{"formula": "orthorhombic Ru₃IrO₈", "sg": "Immm, orthorhombic", "xc": "DFT-r2SCAN", "ΔE for O₂ release [eV per molecule]": 2.93, "first-step weight loss due to O₂ release [%]": 5.1}